Computed values

SevenNet-0 (machine-learned potential) gives rutile O₂V (P4₂/mnm) (remark: doubtful: it relaxed to a cell whose proportions differ from the given one's by over 8%) a volume of the unit cell of 61.87 Å³ and a number of atoms in the cell of 6.
r2SCAN+D3(BJ) predicts that Ge₂Na (P3̄m1) has a volume of the unit cell of 68.37 Å³, a number of atoms in the cell of 3 and a volume per atom of 22.79 Å³.
r2SCANh predicts that AsBi₁₇In₆O₃₆ (P1) has a volume of the unit cell of 984.0 Å³, a number of atoms in the cell of 60 and a volume per atom of 16.40 Å³.
PBEsol gives CsLuSeTe (R3m) a volume of the unit cell (hexagonal axes, 12 atoms) of 398.1 Å³ and a volume per atom of 33.17 Å³.
AM05 predicts that InAl4Sb4As (R3m) has a volume of the unit cell (hexagonal axes) of 879.1 Å³ and a number of formula units Z of 3.
r2SCAN+rVV10 gives LiSiF5 (P-1) a volume of the unit cell of 144.9 Å³, a number of formula units Z of 2 and a volume per atom of 10.35 Å³.
r2SCAN gives Tb6Ni2Ga (Immm) a volume of the unit cell of 883.8 Å³, a number of atoms in the cell of 36 and a volume per atom of 24.55 Å³.
HSEsol gives MgF2 (P-31m) a volume of the unit cell (Z = 3) of 94.50 Å³ and a volume per atom of 10.50 Å³.
r2SCAN gives La2Pd3AuGa4 (P-4m2) a volume of the unit cell (Z = 1) of 199.3 Å³.
HSE06 predicts that MoSi₈VW₂ (Cmmm) has a volume of the unit cell of 314.4 Å³ and a number of atoms in the cell of 24.
PBEsol gives Mg3ZnHf4N8 (C2) (remark: doubtful: it relaxed to a cell whose proportions differ from the given one's by over 8%) a volume of the unit cell of 439.4 Å³, a number of formula units Z of 2 and a volume per atom of 13.73 Å³.
r2SCAN+rVV10 gives FOY (R3̄m) a volume of the unit cell (hexagonal axes, 18 atoms) of 254.9 Å³ and a volume per atom of 14.16 Å³.